Q: What does r2SCAN give for Mg6Ag5 (space group Immm)?
A: The elastic constant (C44) is 31.3 GPa, the elastic constant (C55) is 15.3 GPa and the elastic constant (C66) is 36.2 GPa.

Task: estimate the SCAN result for NbMoSi4C6 (space group Pmm2) (remark: doubtful: it includes the strain energy of another functional's geometry).
Answer: formation energy -0.01 eV/atom

Q: What does r2SCAN+U+rVV10 give for AgMnScBr6 (space group P-31c)?
A: The nearest neighbours (Sc–Br) is 2.65 Å, the nearest neighbours (Mn–Br) is 2.68 Å and the nearest neighbours (Ag–Br) is 2.86 Å.

Q: What does r2SCAN+rVV10 give for the 119Sn Mössbauer effect in BiSn3Se6 (space group P2_1/m)?
A: The mean isomer shift against CaSnO3 or SnO2 is 2.54 mm/s.